DFT results

Task: estimate the r2SCAN+rVV10 shifted to the HSE06 gap result for K4AuI3 (Cmmm).
Answer: n∞ 1.84, clamped-ion dielectric permittivity ε(∞) 3.37, optical constant n at 589 nm 1.91, double refraction at long wavelengths 0.005, optical anisotropy Δn (589 nm) 0.012 and Abbe number Vd 15

Task: estimate the rVV10 result for a 2D form of GeP (germanium monophosphide) (two layers, parallel, P over Ge).
Answer: electron affinity (EA) 5.0 eV

Q: What does r2SCAN+rVV10 give for triclinic ZnAu2(CN)8·8H2O (P-1)?
A: The computed smallest direct gap including spin–orbit coupling (SOC) is 4.00 eV.

Task: estimate the DFT (PBEsol) result for ScPtNiSn (F-43m).
Answer: bulk elastic modulus 154 GPa

Q: What does r2SCAN+U give for orthorhombic RaCoO2Cl (Cmcm)?
A: The volume is 22 Å³ per atom.

Q: What does r2SCAN with HSE06 band edges give for a V_{S} center in olivine-type Mg2SiS4 (Pnma) (site 8d at 0.17 0.52 0.25, in the growth that favours it most) (remark: further charges may be stable)?
A: The defect formation energy of the +2 charge state for EF at the valence band edge is -1.04 eV, the defect formation energy of the +1 charge state for EF at the valence band edge is 0.34 eV, the defect formation energy of the 0 charge state for EF at the valence band edge is 2.06 eV, the defect formation energy of the -1 charge state for EF at the valence band edge is 6.29 eV and the defect formation energy of the -2 charge state for EF at the valence band edge is 10.30 eV.

Task: estimate the r2SCAN meta-GGA result for Mn3CoB4 (Cmc21).
Answer: formation energy per atom -0.4 eV atom⁻¹

Task: estimate the r2SCAN meta-GGA result for PrOBr (P4/nmm).
Answer: elastic shear modulus 23.1 GPa, elastic modulus (E) 56.3 GPa, Poisson's coefficient ν 0.22, density 6.06 g/cc, bulk modulus (K) 11.4 GPa and universal anisotropy factor AU 15

Task: estimate the r2SCAN meta-GGA result for rhombohedral Ca2Pd3Bi (R-3m).
Answer: bulk elastic modulus 84 GPa

Q: What does PET-OMat-S (machine-learned potential) give for a V_{Mo}[0] center (site 1 of 3) in trigonal TiMo3C2N2 (P3m1) (32-atom cell, from the pure elements)?
A: The defect formation energy is 4.4 eV.

Task: estimate the r2SCAN meta-GGA result for a V_{N}[0] center in orthorhombic Ca5Al2Si2N8 (Pbcn) (N-rich).
Answer: defect formation energy 4.5 eV

Q: What does MACE-MPA-0 (machine-learned potential) give for Zr4GeSi (I422) (-4.5% biaxial strain in the (100) plane, other dimensions held)?
A: The minimum optical phonon frequency ω_min at the Γ point (imaginary modes negative) is 124.0 cm^-1.